DFT results

Task: estimate the TDDFT on the F centre (PBE0, in an embedded cluster) result for rubidium sodium oxide (RbNaO) (space group P4/nmm).
Answer: mean energy of the F centre's absorption band by TDDFT 3.40 eV, photon energy of the lowest part of the F centre's band by TDDFT 3.344 eV and splitting of the F centre's band by TDDFT 0.09 eV

Task: estimate the r2SCAN with spin–orbit coupling result for free carriers (electrons) in Mg2Si2As3P (space group C2).
Answer: highest power factor over relaxation time (with a coefficient of at least 100 microvolt per K, 300 K) 2.5 ×10¹⁰ W/(m K² s), highest power factor over relaxation time (with a coefficient of at least 100 microvolt per K, 600 K) 17 ×10¹⁰ W/(m K² s) and highest power factor over relaxation time (with a coefficient of at least 100 microvolt per K, 900 K) 41 ×10¹⁰ W/(m K² s)

Q: What does r2SCAN+rVV10 give for lithium thorium tin selenide (Li2ThSnSe4) (space group P2/m)?
A: The energy above hull is 51 meV/atom, the cohesive energy is 4.35 eV/atom, the density is 5.75 g/cm³ and the formation energy with spin-orbit coupling is -1.361 eV/atom.

Task: estimate the r2SCAN with spin–orbit coupling result for holes in PdSO4 (space group C2/c) (remark: The undoped crystal's own electrons and holes change the coefficient by 10 μV/K or more up to 10¹⁸ per cm³ at 900 K, and the second set's often at heavier doping and lower temperature too. Those values hang on the gap, and on giving electrons and holes the same relaxation time. r2SCAN usually makes a gap too narrow. HSE06 gives these bands a gap of 3.15 eV; The holes are so heavy that they may hop rather than move in bands, which the calculation assumes).
Answer: highest power factor over relaxation time (300 K) 15 ×10¹⁰ W/(m K² s), highest power factor over relaxation time (600 K) 16 ×10¹⁰ W/(m K² s) and highest power factor over relaxation time (900 K) 15 ×10¹⁰ W/(m K² s)